We ran r2SCAN+rVV10 on orthorhombic NaOH·4H2O in Imm2 and found that its net magnetic moment is 0.00 μB per formula unit.
When hexagonal UHSe in P-6m2 is calculated with r2SCAN, the net magnetic moment is 3.0 μB per formula unit.
We ran r2SCAN on orthorhombic W16Mo15Ga in Immm and found that its net magnetic moment is 0.00 μB per formula unit.
When monoclinic Eu2HfZrP4 in P2/m is calculated with PBEsol (remark: not the ground state), the net magnetic moment is 13.38 μB per formula unit.
We ran PBE+U on tetragonal EuAg4C4 in P4_2/n (remark: another spin order may be lower) and found that its net magnetic moment is 7.04 μB per formula unit.
When cubic ZrCo4Zn in F-43m is calculated with r2SCAN, the net magnetic moment is 5.61 μB per formula unit.
When tetragonal Mn3PtH in P-4m2 is calculated with r2SCAN, the net magnetic moment is 0.00 μB per formula unit.
We ran HSE06 on monoclinic K3TmO3 in C2/m (remark: 4f moments left out) and found that its net magnetic moment is 0.00 μB per formula unit.
When orthorhombic Li2Pd5Si in Cmcm is calculated with r2SCAN, the net magnetic moment is 0.00 μB per formula unit.
We ran r2SCAN+rVV10 on orthorhombic Mg2HfTe4 in Cmmm and found that its net magnetic moment is 0.00 μB per formula unit.
When tetragonal BaLaFeO4 in I4mm is calculated with HSE06, the net magnetic moment is 0.00 μB per formula unit.
We ran r2SCAN on hexagonal GaAl3 in P6_3/mmc and found that its net magnetic moment is 0.00 μB per formula unit.
When monoclinic Li2Mn2BiO6 in C2/m is calculated with r2SCAN (remark: another spin order may be lower), the net magnetic moment is 7.00 μB per formula unit.
When orthorhombic FeCoPtAu5 in Pmm2 is calculated with HISS (remark: another spin order may be lower), the net magnetic moment is 6.20 μB per formula unit.
We ran r2SCAN on orthorhombic LaRhGa3 in Cmcm and found that its net magnetic moment is 0.00 μB per formula unit.
We ran r2SCAN on orthorhombic MnFeB2 in Amm2 and found that its net magnetic moment is 4.43 μB per formula unit.